Calculated properties

YGdBr6 (space group #5) / r2SCAN+rVV10 / net magnetic moment of the monolayer: 7 μB per formula unit / overall nucleus-to-nucleus thickness of the 2D sheet: 3.20 Å / bulk layer spacing d: 6.36 Å / shortest interlayer contact: 3.91 Å